DFT results

Q: What does r²SCAN give for neutral antisite palladium on the cobalt sublattice in CoPd6Zn (P4/mmm, No. 123) (32-site supercell)?
A: The mean radial shift ⟨Δr⟩ of the defect's first neighbours (negative if inward) is 0.032 Å and the largest host-atom relaxation distance is 0.033 Å.